DFT results

At the r²SCAN with HSE06 band edges level, F_Se in Ag2BeGeSe4 (I-4) shows a transition level above valence band (+1/0) of 0.53 eV, a transition level below conduction band (+1/0) of 1.16 eV, a transition level above valence band (0/-1) of 0.83 eV and a transition level below conduction band (0/-1) of 0.86 eV. At the r²SCAN level, TiMnCoSn (F-43m) (at a temperature of 300 K) shows a median free path (heat carriers) of 13 nm, a median speed (heat carriers) of 2.3 km/s and a median lifetime (heat carriers) of 5.0 ps.